First-principles data

Task: estimate the r2SCAN+rVV10 result for BaWS4 (P21/c).
Answer: energy above the convex hull 51 meV/atom, cohesive energy 5.08 eV/atom, volumetric mass density 4.43 g/cm^3 and SOC-corrected formation energy -1.247 eV/atom

Q: What does r2SCAN+U give for LiPbVCl6 (#149)?
A: The energy above the convex hull is 25 meV/atom, the volumetric mass density is 3.59 g/cm^3 and the SOC-corrected formation energy is -1.522 eV/atom.

Q: What does r²SCAN give for Ca4TcN5 (#79)?
A: The energy above the convex hull is 1 meV/atom, the cohesive energy is 4.78 eV/atom and the volumetric mass density is 3.95 g/cm^3.

Q: What does r²SCAN give for Rb2H7P3O9 (P-1)?
A: The energy above the convex hull is 19 meV/atom, the cohesive energy is 4.19 eV/atom and the volumetric mass density is 2.40 g/cm^3.

Task: estimate the r2SCAN+U result for WO2F (#15).
Answer: energy above the convex hull 60 meV/atom and volumetric mass density 6.59 g/cm^3

Q: What does r²SCAN give for layered perovskite calcium pyroniobate (#4)?
A: The energy above the convex hull is 0.0 meV/atom, the cohesive energy is 6.56 eV/atom and the volumetric mass density is 4.49 g/cm^3.
As measured, Ca2Nb2O7 (P21) has a density of 4.39 g/cm³.

Q: What does r²SCAN give for TlAs3O8 (#147)?
A: The energy above the convex hull is 13 meV/atom, the cohesive energy is 4.01 eV/atom, the volumetric mass density is 5.26 g/cm^3 and the SOC-corrected formation energy is -1.207 eV/atom.

Task: estimate the r2SCAN+rVV10 result for Sr2ZnBiSb (Cmc21).
Answer: energy above the convex hull 24 meV/atom, cohesive energy 3.10 eV/atom, volumetric mass density 5.82 g/cm^3 and SOC-corrected formation energy -0.906 eV/atom

Q: What does r²SCAN give for Ba2Mg2As2O (#12)?
A: The energy above the convex hull is 56 meV/atom, the cohesive energy is 4.00 eV/atom and the volumetric mass density is 4.79 g/cm^3.

Task: estimate the r2SCAN+rVV10 result for Ba2CaAg2S4 (#12).
Answer: energy above the convex hull 29 meV/atom, cohesive energy 4.47 eV/atom and volumetric mass density 5.02 g/cm^3

Task: estimate the r2SCAN+rVV10 result for C3H6N2O2S (#14).
Answer: energy above the convex hull 96 meV/atom, cohesive energy 4.44 eV/atom and volumetric mass density 1.69 g/cm^3

Q: What does r²SCAN give for AgSbSiO5 (Pnna)?
A: The energy above the convex hull is 30 meV/atom, the cohesive energy is 4.86 eV/atom, the volumetric mass density is 5.21 g/cm^3 and the SOC-corrected formation energy is -1.815 eV/atom.